| Formula | Symmetry | Case | Theory | Remark | Result |
|---|---|---|---|---|---|
| germanium silicon lanthanum oxide glass (Si/(Ge+Si+La) = 0.1, La/(Ge+Si+La) = 0.05) | - | - | r2SCAN+rVV10 | a learned potential made the glass | density 3.84 g/cm³ |
| I-WCu2Se4 | - | calculated at 600 K | r2SCAN+rVV10 | - | median mean free path of heat-carrying phonons 24 nm; median speed of heat-carrying phonons 1.7 km s⁻¹; median relaxation time of heat-carrying phonons 12 ps |
| NiAc2O4 | I4/mmm, tetragonal | - | r2SCAN+U | - | V/N 14.6 Å³/atom |
| Ce3WN6 | Cmc21 | - | hybrid DFT (HSE06) | - | calculated bandgap 2.46 eV |